Task: estimate the HSE06+D3(BJ) result for ScAlSb2S6 [R3m, no. 160].
Answer: unit cell volume (hexagonal axes) 627.8 Å³ and number of atoms in the cell 30

Task: estimate the HSE06 result for MgBe2S3 [Cc].
Answer: unit cell volume (24 atoms) 402.2 Å³

Q: What does r²SCAN give for Co10Ge3O16 [R-3m, no. 166]?
A: The unit cell volume (hexagonal axes, Z = 3) is 879.6 Å³ and the volume per atom is 10.11 Å³.

Task: estimate the r2SCAN+SOC result for Ti2AlC MAX phase.
Answer: unit cell volume (8 atoms) 110.9 Å³ and volume per atom 13.86 Å³

Task: estimate the vdW-DF result for Mg2Y2HgAu3 [I4mm, no. 107].
Answer: unit cell volume 345.5 Å³ and number of atoms in the cell 16

Task: estimate the r²SCAN result for Ga6As5N [P31m, no. 157].
Answer: unit cell volume 244.5 Å³, number of atoms in the cell 12 and volume per atom 20.37 Å³

Q: What does r²SCAN give for Mo4RuAl6B4 [Immm, no. 71]?
A: The unit cell volume is 360.0 Å³ and the number of atoms in the cell is 30.

Task: estimate the HSE06 result for ordered PbS0.2Se0.8 [P-1, no. 2].
Answer: unit cell volume 287.8 Å³ and number of atoms in the cell 10

Q: What does LDA give for CaCu5-type lanthanum pentanickel [P6/mmm, no. 191] (remark: doubtful)?
A: The unit cell volume is 79.22 Å³, the number of formula units Z is 1 and the volume per atom is 13.20 Å³.

Task: estimate the r²SCAN result for Fe2AlB2 [I41/amd, no. 141].
Answer: unit cell volume (Z = 4) 181.2 Å³

Task: estimate the r²SCAN result for CaYAsS [R3m, no. 160].
Answer: unit cell volume (hexagonal axes) 291.6 Å³ and number of formula units Z 3

Q: What does PBEsol give for TiW2Re4 [I4mm, no. 107]?
A: The unit cell volume (14 atoms) is 210.0 Å³.